rhombohedral TiSn3S6Se2 (R-3m, rhombohedral) was studied in r2SCAN meta-GGA, where its onset energy of strong light absorption (abs. coeff. 10/μm) equals 1.391 eV, its power reflection coefficient at 589 nm equals 29.12 %, its real part of the complex refractive index at 589 nm equals 3.113, its optical extinction coefficient at a wavelength of 589 nm equals 0.807, its real part of the complex refractive index at 193 nm equals 2.108 and its optical extinction coefficient at a wavelength of 193 nm equals 2.127.
Within r²SCAN+rVV10, Cu2MoSe4 (I-42m) is found to have an onset energy of strong light absorption (abs. coeff. 10/μm) of 1.630 eV, a power reflection coefficient at 589 nm of 34.39 %, a real part of the complex refractive index at 589 nm of 3.323, an optical extinction coefficient at a wavelength of 589 nm of 1.254, a real part of the complex refractive index at 193 nm of 1.613 and an optical extinction coefficient at a wavelength of 193 nm of 0.988.
Y2Ga4ScAlN8 (Amm2) (-3% uniaxial strain along [001]) was studied in HSE06 hybrid DFT, where its onset energy of strong light absorption (abs. coeff. 10/μm) equals 4.232 eV, its power reflection coefficient at 589 nm equals 16.77 %, its real part of the complex refractive index at 589 nm equals 2.387, its optical extinction coefficient at a wavelength of 589 nm equals 0.000, its real part of the complex refractive index at 193 nm equals 2.781 and its optical extinction coefficient at a wavelength of 193 nm equals 1.560.
monoclinic Ag2CdSiS2Se2 (C2, monoclinic) (-1.6% biaxial strain in the (001) plane) was studied in r2SCAN meta-GGA, where its onset energy of strong light absorption (abs. coeff. 10/μm) equals 2.787 eV, its power reflection coefficient at 589 nm equals 22.91 %, its real part of the complex refractive index at 589 nm equals 2.823, its optical extinction coefficient at a wavelength of 589 nm equals 0.176, its real part of the complex refractive index at 193 nm equals 2.184 and its optical extinction coefficient at a wavelength of 193 nm equals 1.506.